DFT results

Crystal; Symmetry; System; Theory; Remark; E_form (EF at midgap) [eV]
Al4(P2S6)3; C2; F on S's site, site 4c at 0.08 0.02 0.76, in the growth that favours it most; r2SCAN+rVV10 with HSE06 band edges; further charges may be stable; 1.34
orthorhombic Ca5Ga2As6; No. 55; point defect Sn(As), Wyckoff site 4h, x = 0.02, y = 0.41, z = 0.5, growth conditions giving the lowest defect formation energy; r2SCAN with HSE06 band edges; -; 1.01
rhombohedral Ba3Al(BO3)3; No. 148; point defect Be(B), growth conditions most conducive to defect formation; r2SCAN with HSE06 band edges; -; 0.46
27R-SiC; No. 160; point defect P(Si), at (0, 0, 0.3) on Wyckoff site 3a, growth optimized to form this defect; r2SCAN with HSE06 band edges; -; 0.08
BaMg5Bi4; P-3m1; Ba vacancy, in the growth that favours it most; r2SCAN+rVV10 with HSE06 band edges; -; 0.66
tetragonal BaSr4Au2O8; No. 139; point defect Vac(Sr), growth conditions most conducive to defect formation; r2SCAN with HSE06 band edges; further charges may be stable; 1.73
MoTeO6; R-3; Te vacancy, in equilibrium with the phases into which the crystal would decompose; r2SCAN with HSE06 band edges; further charges may be stable; 4.94
LiGaSi2O6 clinopyroxene; No. 15; point defect H(i), growth conditions most conducive to defect formation; r2SCAN with HSE06 band edges; The perfect crystal gains by a distortion that a defect or a carrier set off in another calculation, so it is probably unstable at 0 K, and these numbers are for the undistorted form; 0.89
Sr2ZnPdO5; Cmc21; La on Sr's site, site 4a at 0 0.13 0.37, in equilibrium with the phases into which the crystal would decompose; r2SCAN with HSE06 band edges; further charges may be stable; -0.24
monoclinic SrSeO3; No. 11; point defect La(Sr), growth conditions most conducive to defect formation; r2SCAN with HSE06 band edges; -; 0.26
orthorhombic SrSnO3; No. 62; point defect Cl(O), Wyckoff 4c, x = 0.49, y = 0.25, z = 0.57, in the chemical potential limit that most favors the defect; r2SCAN with HSE06 band edges; further charges may be stable; 1.60
orthorhombic PdF4; No. 43; point defect F(i), host decomposition products as atomic reservoirs; r2SCAN with HSE06 band edges; -; 2.42